First-principles data

crystal & symmetry & functional & result \\
\hline
Ag₂CdGeSe₂Te₂ & No. 42 & MACE-MPA-0+D3(BJ) (machine-learned potential) & unit-cell volume 922.2 Å³; number of formula units Z 4; volume per atom 28.82 Å³ \\
Sc₄Au₃Cu & No. 123 & MACE-MPA-0 (machine-learned potential) & unit-cell volume 153.3 Å³; number of atoms in the cell 8 \\
InTe & No. 12 & PBE+D3(BJ) & unit-cell volume 241.9 Å³; number of atoms in the cell 8; volume per atom 30.24 Å³ \\
Ga5Sn & Cmmm & LDA & unit-cell volume 230.5 Å³; number of formula units Z 2 \\
Ag₂InBS₄ & No. 82 & HSE06 & unit-cell volume (Z = 2) 324.9 Å³ \\
chalcopyrite BeSnAs₂ & - & HSEsol & unit-cell volume (Z = 4) 345.6 Å³ \\
Ge₄C & No. 12 & GFN1-xTB (tight binding) & unit-cell volume (Z = 4) 385.7 Å³ \\
calcite-type AlBO₃ & No. 167 & PBEsol & unit-cell volume (hexagonal axes, 30 atoms) 238.2 Å³ \\